DFT results

crystal; symmetry; system; expt.; theory; remark; result
ordered NbSe0.5S0.5; Pmm2; -; -; r2SCAN meta-GGA; -; "mean density of states in a window of roughly ±0.4 eV centred on EF 0.578 states/eV per atom; maximum zone-centre vibrational frequency of the computational cell 368.9 1/cm; excess enthalpy over a mechanical mixture of P-6m2 NbS and P-6m2 NbSe -12.62 meV/atom"
Zn5Cu2Hf; Immm; -; -; r2SCAN meta-GGA; -; "Cu–Zn nearest-neighbor distance 2.45 angstrom; Hf–Cu nearest-neighbor distance 2.83 angstrom"
monoclinic ZrO2; P21/c; (001) surface, 7.8 Å film; ZrO2 (phase not stated): surface electron affinity 2.5 eV; r2SCAN meta-GGA; -; surface electron affinity 3.1 eV
amorphous Zr92Al8 oxynitride with 41% N; -; -; -; r2SCAN with HSE06's shift; a learned potential made the glass; "theoretical optical band gap (Tauc) 3.143 eV; n (λ = 633 nm) 2.510"
Rb2CdF4; I4/mmm; -; -; HSE06+BSE; -; "Eb^exc of the direct-exciton ground state 1.744 eV; E_opt (first bright exciton) 5.193 eV; n at 589 nm including e–h interaction 1.525"
anatase TiO2; I41/amd; -; -; r2SCAN meta-GGA; -; gravimetric heat capacity (T = 300 K) 0.703 J/(g K)
C3H5NS2; P-1; -; -; r2SCAN+rVV10; -; E_f -0.1 eV per atom
Sc2Ag2Sr3O5S2; I4/mmm; -; -; r2SCAN shifted to the HSE06 gap; -; "n(E ⊥ c) at 589 nm 2.31; real part of the refractive index for E ∥ c at 589 nm 2.35"
Hf2ZrC2; Immm; -; -; PET-MAD-S 1.6 (machine-learned potential); -; lowest q = 0 optical phonon frequency ν_opt (minus sign if imaginary) 147.0 1/cm
Sn3As2S6; P-3; holes; -; HSE06 + spin-orbit coupling; -; "S (300 K, doping 1e+18 cm⁻³) 314 μV K⁻¹; S (300 K, doping 1e+19 cm⁻³) 136 μV K⁻¹; S (300 K, doping 1e+20 cm⁻³) 38 μV K⁻¹"
CuAu-ordered Ga0.5Al0.5N; P-4m2; N vacancy defect; -; HSE06 hybrid DFT; -; "(+3/+2) charge transition level above the VBM 0.47 eV; (+3/+2) charge transition level below the CBM 3.70 eV; (+2/+1) charge transition level above the VBM 0.59 eV; (+2/+1) charge transition level below the CBM 3.58 eV; (+1/0) charge transition level above the VBM 3.57 eV; (+1/0) charge transition level below the CBM 0.60 eV"
Sn4AuNi; P4/mmm; -; -; r2SCAN meta-GGA; -; E_f -0.1 eV per atom